First-principles data

1. PdF4 (Fdd2): r2SCAN energy difference ΔE (non-polar reference minus polar structure) 262 meV atom⁻¹
2. Cu3PSe2S2 (Pmn21): r2SCAN energy difference ΔE (non-polar reference minus polar structure) 221 meV atom⁻¹